DFT results

Formula & Symmetry & Method & Theoretical minimum direct band gap [eV] & Theoretical E$_{g}$^SOC [eV] \\
\hline
Sr$_{2}$InVO$_{6}$ & Fm-3m & HSE06 hybrid DFT & 3.18 & 3.09 \\
K$_{2}$VI$_{4}$Br$_{2}$ & C2/m & r2SCAN+U+rVV10 & 0.33 & 0.23 \\